Ag2GaBS4 [I-4]
functional: BSE on r2SCAN
linear dichroism of the S K edge: 0.08 Mb
depth of the S K edge's first peak under the conduction band by the Bethe-Salpeter equation: 0.0 eV